First-principles data

Crystal & Space group & Functional & Remark & Result \\
\hline
GaB$_{4}$P$_{4}$Sb & Imm2 & HSE06 & - & volume of the conventional unit cell 286.3 Å³; number of formula units Z 2 \\
layered perovskite Sr$_{2}$RuO$_{4}$ & I4/mmm & PBE & - & volume of the conventional unit cell 194.7 Å³; number of atoms in the cell 14; volume per atom 13.91 Å³ \\
Sn$_{2}$SeTe & Pmm2 & WC & - & unit cell volume 117.8 Å³; number of formula units Z 1 \\
ZrAs$_{2}$ & Pnma & PBEsol & - & unit cell volume (12 atoms) 223.9 Å³; volume per atom 18.66 Å³ \\
Ge2Si2C & R3m & PBEsol & - & unit cell volume (hexagonal axes, Z = 6) 501.9 Å³; volume per atom 16.73 Å³ \\
Sc$_{2}$Rh$_{3}$Zn & P$\bar{3}$m1 & r²SCAN & - & conventional cell volume (6 atoms) 91.98 Å³ \\
RbGeF$_{2}$Cl & P2$_{1}$/m & HSE06 & - & volume of the conventional unit cell (10 atoms) 256.7 Å³ \\
MgZnF$_{4}$ & I4$_{1}$md & LDA & - & volume of the unit cell 263.3 Å³; number of formula units Z 4 \\
PdGeS & Pca2$_{1}$ & PBEsol & - & conventional cell volume 201.3 Å³; number of atoms in the cell 12 \\
HfNbCN & P3m1 & PBE & - & unit-cell volume (4 atoms) 46.20 Å³ \\
InTe & Pnnm & PET-MAD-S 1.6 (machine-learned potential) & doubtful: it relaxed to a cell whose proportions differ from the given one's by over 8% & volume of the conventional unit cell (8 atoms) 262.7 Å³ \\
CTe$_{2}$ & Pbcn & rVV10 & - & cell volume V (Z = 4) 404.1 Å³ \\
InS & P6$_{3}$/mmc & PET-OMAD-S+D3(BJ) (machine-learned potential) & - & unit cell volume (8 atoms) 197.6 Å³ \\
D-type Ho$_{2}$S$_{3}$ & - & r²SCAN & - & cell volume V 702.0 Å³; number of atoms in the cell 30; volume per atom 23.40 Å³ \\
HgPtO2 & R-3m & PBEsol & doubtful: it relaxed to a cell whose proportions differ from the given one's by over 8% & volume of the conventional unit cell (hexagonal axes) 169.5 Å³; number of formula units Z 3; volume per atom 14.12 Å³ \\
vacancy-ordered double perovskite Cs$_{2}$NbCl$_{6}$ & - & r2SCAN+rVV10 & - & volume of the unit cell 1068 Å³; number of atoms in the cell 36 \\